DFT results

Ca4Ga3Si5 in #187 was studied in r2SCAN meta-GGA, where its cell volume V equals 253.3 Å³ and its number of formula units Z equals 1.